Crystal & Space group & Theory & Remark & Result \\
\hline
rhombohedral TlErZnS$_3$ & No. 166 & r2SCAN+rVV10 & - & cell volume (hexagonal axes, 36 atoms) 838.4 Å³ \\
cubic LiMgPtSb & No. 216 & PBEsol & - & volume of the conventional unit cell 269.5 Å³; number of atoms in the cell 16 \\
monoclinic Ba$_3$Ta$_2$Se$_9$ & No. 14 & vdW-DF-cx & - & unit cell volume 1547 Å³; number of atoms in the cell 56 \\
orthorhombic CaIn$_2$Te$_4$ & No. 66 & r2SCAN+rVV10 & - & volume of the unit cell (Z = 4) 949.5 Å³ \\
tetragonal PrNdTe & No. 139 & rev-vdW-DF2 & - & volume of the conventional unit cell (Z = 4) 360.2 Å³ \\
monoclinic AlBiO$_3$ & No. 12 & HSE06 & - & unit cell volume 243.8 Å³; number of atoms in the cell 20 \\
TiF2 & R3m & rVV10 & - & cell volume V (hexagonal axes) 106.4 Å³; number of atoms in the cell 9 \\
monoclinic La$_3$Y$_2$GaSe$_4$ & No. 8 & PET-OMAD-S (machine-learned potential) & - & unit-cell volume 526.1 Å³; number of formula units Z 2 \\
trigonal BaMgCu$_2$P$_2$ & No. 164 & HSE12s & - & conventional cell volume 113.5 Å³; number of formula units Z 1 \\
cubic PdSe$_2$ & - & SevenNet-0 (machine-learned potential) & - & conventional cell volume (12 atoms) 243.2 Å³ \\
trigonal Hg$_2$Zn$_2$Sb$_2$BrCl & No. 156 & PET-OMAD-S (machine-learned potential) & - & cell volume 240.0 Å³; number of formula units Z 1 \\
trigonal ordered Ta$_{0.5}$Nb$_{0.5}$N & No. 156 & r²SCAN & - & conventional cell volume (4 atoms) 52.19 Å³ \\
CaMg5Bi4 & P-3m1 & mBEEF & - & volume of the conventional unit cell 289.4 Å³; number of atoms in the cell 10 \\
tetragonal SmYMn$_4$Ge$_4$ & No. 123 & PBE & - & cell volume 170.7 Å³; number of atoms in the cell 10; volume per atom 17.07 Å³ \\
rhombohedral LiOsF$_6$ & No. 148 & PBEsol & doubtful: two programs disagree under PBEsol & unit cell volume (hexagonal axes) 323.6 Å³; number of atoms in the cell 24 \\
γ-CuBr & No. 216 & PET-OMAD-S (machine-learned potential) & - & conventional cell volume 174.4 Å³; number of formula units Z 4; volume per atom 21.80 Å³ \\
rhombohedral InAl$_3$NSb$_3$ & No. 160 & r2SCAN+rVV10 & - & volume of the unit cell (hexagonal axes) 609.4 Å³; number of atoms in the cell 24 \\
hexagonal FrScTe$_2$ & No. 194 & PBEsol & - & unit-cell volume 281.4 Å³; number of formula units Z 2 \\
trigonal ordered HgS$_{0.5}$Te$_{0.5}$ & No. 156 & Stillinger-Weber (force field) & - & cell volume 116.1 Å³; number of atoms in the cell 4 \\
orthorhombic CuHgI$_3$ & No. 20 & r2SCAN+rVV10 & - & cell volume (20 atoms) 687.6 Å³ \\
tetragonal ordered In$_{0.5}$Al$_{0.5}$Sb & No. 115 & r²SCAN & - & unit cell volume 128.9 Å³; number of atoms in the cell 4 \\
orthorhombic SiPSe & No. 52 & r2SCAN+rVV10 & - & volume of the conventional unit cell 556.8 Å³; number of formula units Z 8 \\
Y2MoWAs6 & Pm & PBEsol & - & volume of the conventional unit cell 292.9 Å³; number of formula units Z 1; volume per atom 29.29 Å³ \\
Heusler MnPd2Sb & Fm-3m & rSCAN & - & cell volume V (16 atoms) 266.5 Å³ \\